Formula, Space group, Functional, Remark, Result
chromium vanadium sulfide CrVS3, P2_1/m, r2SCAN and PBEsol+U, -, strongest infrared line 326 cm-1; strongest infrared line's intensity 239 km/mol; total infrared intensity 1075 km/mol; highest polar longitudinal frequency 421 cm-1
Al0.6875Ga0.3125As/Al0.25Ga0.75As on GaAs(001), -, HSE06 + SOC, -, electron barrier from the first layer into the second -0.078 eV; hole barrier from the first layer into the second -0.253 eV; calculated first layer's gap 1.954 eV; calculated second layer's gap 1.623 eV
Pd (001) on top of Mo2N (100), -, r2SCAN+rVV10, this method failed its lab check, work of separation 3.73 J/m²; work of adhesion (at most twice the metal's surface energy) 3.73 J/m²; contact angle 39 degrees
tantalum vanadium selenide TaVSe4, C2/m, r2SCAN+rVV10, -, "sizes of spin moments (with spin-orbit coupling, V) 1.58 μB"